CaY2CSb (#123); DFT (r2SCAN); mean Bader charge (Ca): 1.32 e; mean Bader charge (Y): 1.59 e; mean Bader charge (C): -2.36 e; mean Bader charge (Sb): -2.15 e